First-principles data

- GaV3O9 (C2/c): r²SCAN+U density 3.12 g/cm^3, decomposition energy (negative if stable) 7 meV/atom
- olivine FePO4 (Pnma, #62): r²SCAN+U density 3.64 g/cm^3, decomposition energy (negative if stable) -22 meV/atom [measured: density 3.69 g/cm³ (η, crystal structure)]
- amorphous Al0.55Si0.45O0.99N0.49: a learned potential density 2.810 g/cm^3, atom density 83.633 atoms/nm³, ⟨CN_cation⟩ 4.151
- MgGa6Al (P4/mmm, #123): r²SCAN density 5.14 g/cm^3
- amorphous (SnO2)0.507(Al2O3)0.239(In2O3)0.149(Ga2O3)0.104: r²SCAN+rVV10 (remark: a learned potential made the glass) density 5.60 g/cm^3
- NaOH·H2O (Pbca, #61): r²SCAN+rVV10 density 1.89 g/cm^3, cohesion energy 3.60 eV atom⁻¹ [measured: density 1.72 g/cm³ (orthorhombic)]
- Cu3InAlBi3 (P4/nmm, #129): r²SCAN+rVV10 density 9.13 g/cm^3, decomposition energy (negative if stable) 177 meV/atom, cohesion energy 3.23 eV atom⁻¹, D(EF) 0.36 per eV per atom
- chalcopyrite AgGaS2: r²SCAN density 4.66 g/cm^3, decomposition energy (negative if stable) -71 meV/atom, cohesion energy 3.52 eV atom⁻¹ [measured: density 4.58 g/cm³]
- Mg2CdHg2Te5 (R3m, #160): r²SCAN density 5.733 g/cm^3, average nearest-neighbor distance ⟨dNN⟩ 2.818 angstrom, length of lattice vector a 4.624 angstrom, lattice parameter c 56.32 angstrom, mean bond length between the Hg site and its 4 nearest neighbours 2.842 angstrom
- VNi7 (P-6m2, #187): r²SCAN density 8.99 g/cm^3
- Be11Si7O22N2 (P1, #1): r²SCAN density 2.98 g/cm^3, decomposition energy (negative if stable) 32 meV/atom, cohesion energy 6.33 eV atom⁻¹
- amorphous (Al2O3)0.504(SiO2)0.376(HfO2)0.12: r²SCAN+rVV10 (remark: a learned potential made the glass) density 3.556 g/cm^3, elastic modulus 123 GPa, ⟨CN_cation⟩ 4.59, avg. bond length 1.804 angstrom, formation energy per atom (E_form) -3.16 eV atom⁻¹